Calculated properties

[PET-OMat-S (machine-learned potential)] rhombohedral Mn2YBiO6 in R3, on the lattice of Mg2YBiO6 (remark: without LO-TO splitting): highest Γ-point phonon frequency = 495 1/cm
[GGA-PBEsol] cubic VNi in Pm-3m (remark: without LO-TO splitting): highest Γ-point phonon frequency = 170 1/cm
[r²SCANh] orthorhombic InGa2N3 in Cmc2_1 (remark: without LO-TO splitting): highest Γ-point phonon frequency = 683 1/cm
[r²SCAN+U] triclinic Mg2MnTaO6 in P1 (remark: without LO-TO splitting): highest Γ-point phonon frequency = 787 1/cm
[r²SCAN+rVV10] rock-salt lead selenide in Fm-3m (remark: without LO-TO splitting): highest Γ-point phonon frequency = 44 1/cm; vs expt.: zone-centre TO phonon = 44 cm⁻¹ (NaCl type, 77 K)
[PET-OMat-S (machine-learned potential)] MnIr5 in Cmmm (remark: without LO-TO splitting): highest Γ-point phonon frequency = 223 1/cm
[r²SCAN] triclinic Sb3AsNb4O16 in P1 (remark: without LO-TO splitting): highest Γ-point phonon frequency = 910 1/cm
[HSE] rhombohedral MgRh5 in R32, at 6 GPa (remark: without LO-TO splitting): highest Γ-point phonon frequency = 347 1/cm
[PET-OMat-S (machine-learned potential)] orthorhombic NiZnGe in Imma (remark: without LO-TO splitting): highest Γ-point phonon frequency = 290 1/cm
[SevenNet-l3i5 (machine-learned potential)] monoclinic Al2SSeTe in Cm (remark: without LO-TO splitting): highest Γ-point phonon frequency = 390 1/cm
[HISS] trigonal InAl3N2P2 in P3m1 (remark: without LO-TO splitting): highest Γ-point phonon frequency = 747 1/cm
[MACE-MPA-0 (machine-learned potential)] MoRuCu in I4mm (remark: without LO-TO splitting): highest Γ-point phonon frequency = 200 1/cm
[HSE06+D3] orthorhombic Sn3ZnO4 in Amm2, -3% biaxial strain in the (001) plane, other dimensions held (remark: without LO-TO splitting): highest Γ-point phonon frequency = 584 1/cm
[GGA-PBEsol] trigonal Mg4GeSiO8 in P3m1 (remark: without LO-TO splitting): highest Γ-point phonon frequency = 927 1/cm
[r²SCAN+rVV10] monoclinic SrSnS2 in Cm (remark: has imaginary modes; without LO-TO splitting): highest Γ-point phonon frequency = 220 1/cm
[GGA-PBEsol] tetragonal Sc2RhNi in P4/mmm, on the lattice of Sc2RhPd (remark: without LO-TO splitting): highest Γ-point phonon frequency = 275 1/cm